Computed values

Ba2BeP2 [Ibam] | r2SCAN+rVV10 | heat capacity at 50 K and constant volume 39.0 J/(mol K) | heat capacity at 100 K and constant volume 71.5 J/(mol K) | heat capacity at 200 K and constant volume 102.0 J/(mol K) | heat capacity at 298 K and constant volume 113.0 J/(mol K) | heat capacity at 600 K and constant volume 121.5 J/(mol K) | heat capacity at 1000 K and constant volume 123.5 J/(mol K)
AgGaGeO4 [I-4] | DFT (r2SCAN) | heat capacity at 50 K and constant volume 35.7 J/(mol K) | heat capacity at 100 K and constant volume 68.6 J/(mol K) | heat capacity at 200 K and constant volume 109.2 J/(mol K) | heat capacity at 298 K and constant volume 132.3 J/(mol K) | heat capacity at 600 K and constant volume 160.3 J/(mol K) | heat capacity at 1000 K and constant volume 168.7 J/(mol K)
Zn2(O2)F4 [C2/m] | r2SCAN+rVV10 | heat capacity at 50 K and constant volume 52.0 J/(mol K) | heat capacity at 100 K and constant volume 96.8 J/(mol K) | heat capacity at 200 K and constant volume 149.6 J/(mol K) | heat capacity at 298 K and constant volume 169.6 J/(mol K) | heat capacity at 600 K and constant volume 188.0 J/(mol K) | heat capacity at 1000 K and constant volume 194.4 J/(mol K)
barium azide (Ba(N3)2) [P2_1/m] | DFT (r2SCAN) | heat capacity at 50 K and constant volume 37.8 J/(mol K) | heat capacity at 100 K and constant volume 76.3 J/(mol K) | heat capacity at 200 K and constant volume 105.0 J/(mol K) | heat capacity at 298 K and constant volume 119.7 J/(mol K) | heat capacity at 600 K and constant volume 143.5 J/(mol K) | heat capacity at 1000 K and constant volume 158.2 J/(mol K)
YIn(AsO4)2 [I-4m2] | DFT (r2SCAN) | heat capacity at 50 K and constant volume 35 J/(mol K) | heat capacity at 100 K and constant volume 100 J/(mol K) | heat capacity at 200 K and constant volume 178 J/(mol K) | heat capacity at 298 K and constant volume 220 J/(mol K) | heat capacity at 600 K and constant volume 271 J/(mol K) | heat capacity at 1000 K and constant volume 288 J/(mol K)
CuCrHfS4 [Cm] | DFT (r2SCAN) | heat capacity at 50 K and constant volume 38.5 J/(mol K) | heat capacity at 100 K and constant volume 88.2 J/(mol K) | heat capacity at 200 K and constant volume 140.0 J/(mol K) | heat capacity at 298 K and constant volume 157.5 J/(mol K) | heat capacity at 600 K and constant volume 170.1 J/(mol K) | heat capacity at 1000 K and constant volume 172.9 J/(mol K)
CuZn2AlTe4 [I-42m] | r2SCAN+rVV10 | heat capacity at 50 K and constant volume 78.4 J/(mol K) | heat capacity at 100 K and constant volume 139.2 J/(mol K) | heat capacity at 200 K and constant volume 179.2 J/(mol K) | heat capacity at 298 K and constant volume 189.6 J/(mol K) | heat capacity at 600 K and constant volume 196.8 J/(mol K) | heat capacity at 1000 K and constant volume 198.4 J/(mol K)
CaZnO2 [Pna2_1] | DFT (r2SCAN) | heat capacity at 50 K and constant volume 14.8 J/(mol K) | heat capacity at 100 K and constant volume 36.4 J/(mol K) | heat capacity at 200 K and constant volume 67.2 J/(mol K) | heat capacity at 298 K and constant volume 81.6 J/(mol K) | heat capacity at 600 K and constant volume 94.4 J/(mol K) | heat capacity at 1000 K and constant volume 98.0 J/(mol K)